| formula | space group | case | method | mean atomic volume [Å³/atom] |
|---|---|---|---|---|
| C$_{14}$H$_{14}$N$_2$O$_4$Zn | P$\bar{1}$, no. 2 | - | r2SCAN+rVV10 | 9.4 |
| Sn$_5$SSe$_3$Te | I4mm, no. 107 | at 1 gigapascals | DFT-r2SCAN | 27.6 |
| Li$_2$SiTe$_3$ | Imm2, no. 44 | - | DFT-r2SCAN | 29.6 |
| Y2SeS2 | Immm | - | r2SCAN+rVV10 | 27.3 |
| NaScSiS$_4$ | P2$_1$/m, no. 11 | - | DFT-r2SCAN | 21.5 |
| FeCo$_2$Al | Fm$\bar{3}$m, no. 225 | - | DFT-r2SCAN | 11.3 |
| Th2SnO5 | P-3m1 | - | DFT-r2SCAN | 15.7 |
| Te$_2$Se | P6$_3$mc, no. 186 | at 6 gigapascals | r2SCAN+D3(BJ) | 26.6 |